Simulation summary

Compound; Symmetry; System; Method; Formation energy (EF = Eg/2) [eV]
Ca₃BN₃; P4/mmm, tetragonal; interstitial N, under the most favorable growth conditions for the defect; r²SCAN with HSE06 band edges; 1.83
BiBO₃; P2₁/c, monoclinic; Sn substitutional on Bi, under the most favorable growth conditions for the defect; r²SCAN with HSE06 band edges; 1.56